Computed values

When LaNi4Si4 (lanthanum nickel silicide) (space group I4/m) is calculated with r²SCAN, the worst-axis resistivity scaling figure of merit ρ0 × λ is 23.0 ×10⁻¹⁶ Ω m².

We ran r²SCAN on the Ta-Rh-Ir compound Ta5Rh4Ir (space group P4/mmm) and found that its worst-axis resistivity scaling figure of merit ρ0 × λ is 8.34 ×10⁻¹⁶ Ω m².

When CeRu4B4 (cerium ruthenium boride) (space group I41/acd) is calculated with r²SCAN, the worst-axis resistivity scaling figure of merit ρ0 × λ is 96.7 ×10⁻¹⁶ Ω m².

We ran r²SCAN on the Ta-V-Ga compound TaV2Ga (space group P4/mmm) and found that its worst-axis resistivity scaling figure of merit ρ0 × λ is 48.2 ×10⁻¹⁶ Ω m².

When the Ca-Ni-Au compound Ca3NiAu (space group C2/m) is calculated with r²SCAN, the worst-axis resistivity scaling figure of merit ρ0 × λ is 31.5 ×10⁻¹⁶ Ω m².

We ran r²SCAN on Sc2Pd5Au5 (space group C2/m) and found that its worst-axis resistivity scaling figure of merit ρ0 × λ is 25.9 ×10⁻¹⁶ Ω m².

When the Sc-Zr-Au compound ScZrAu (space group Pnma) is calculated with r²SCAN, the worst-axis resistivity scaling figure of merit ρ0 × λ is 118 ×10⁻¹⁶ Ω m².

When the Sc-Au-Zn compound Sc5AuZn4 (space group P4/mmm) is calculated with r²SCAN, the worst-axis resistivity scaling figure of merit ρ0 × λ is 17.6 ×10⁻¹⁶ Ω m².

We ran r²SCAN on the La-Ni-Al compound La2Ni3Al5 (space group Cmc21) and found that its worst-axis resistivity scaling figure of merit ρ0 × λ is 39.6 ×10⁻¹⁶ Ω m².

We ran r²SCAN on the Y-Hg-Tl compound YHgTl (space group P-3m1) and found that its worst-axis resistivity scaling figure of merit ρ0 × λ is 75.6 ×10⁻¹⁶ Ω m².

We ran r²SCAN on Ni3AsP (space group P21/c) and found that its worst-axis resistivity scaling figure of merit ρ0 × λ is 31.9 ×10⁻¹⁶ Ω m².

When the Ba-Ca-Au compound BaCaAu4 (space group P6/mmm) is calculated with r²SCAN, the worst-axis resistivity scaling figure of merit ρ0 × λ is 41.1 ×10⁻¹⁶ Ω m².

When the Mg-Zn-Sn compound Mg2ZnSn2 (space group Ibam) is calculated with r²SCAN, the worst-axis resistivity scaling figure of merit ρ0 × λ is 20.3 ×10⁻¹⁶ Ω m².

We ran r²SCAN on Sn2Ti4CN (space group P-3m1) and found that its worst-axis resistivity scaling figure of merit ρ0 × λ is 47.4 ×10⁻¹⁶ Ω m².

When Ba2Pd6AuB (space group R-3m) is calculated with r²SCAN, the worst-axis resistivity scaling figure of merit ρ0 × λ is 40.4 ×10⁻¹⁶ Ω m².

We ran r²SCAN on the Ca-Ir-In compound Ca3IrIn (space group Fmmm) and found that its worst-axis resistivity scaling figure of merit ρ0 × λ is 27.5 ×10⁻¹⁶ Ω m².

When terbium trialuminide (space group R-3m) is calculated with r²SCAN, the worst-axis resistivity scaling figure of merit ρ0 × λ is 19.4 ×10⁻¹⁶ Ω m².

We ran r²SCAN on the Mn-Au-Zn compound MnAuZn (space group P-62m) and found that its worst-axis resistivity scaling figure of merit ρ0 × λ is 16.2 ×10⁻¹⁶ Ω m² and its spin polarization of the current is 51 %.

When the Mg-Bi compound Mg2Bi (space group P4/nmm) is calculated with r2SCAN+rVV10, the worst-axis resistivity scaling figure of merit ρ0 × λ is 20.7 ×10⁻¹⁶ Ω m².

We ran r²SCAN on RhIr3Ge4 (space group Pm) and found that its worst-axis resistivity scaling figure of merit ρ0 × λ is 22.2 ×10⁻¹⁶ Ω m².

When Sc5CoBi2 (space group Pbam) is calculated with r²SCAN, the worst-axis resistivity scaling figure of merit ρ0 × λ is 117 ×10⁻¹⁶ Ω m² and the spin polarization of the current is -13 %.

We ran r²SCAN on CaAc2Si2 (calcium actinium silicide) (space group P4/mbm) and found that its worst-axis resistivity scaling figure of merit ρ0 × λ is 53.9 ×10⁻¹⁶ Ω m².

We ran r²SCAN on Mo2SrGe2C (space group P4/mmm) and found that its worst-axis resistivity scaling figure of merit ρ0 × λ is 59.3 ×10⁻¹⁶ Ω m².

We ran r²SCAN on Ca2Ag2Si (calcium silver silicide) (space group Immm) and found that its worst-axis resistivity scaling figure of merit ρ0 × λ is 48.1 ×10⁻¹⁶ Ω m².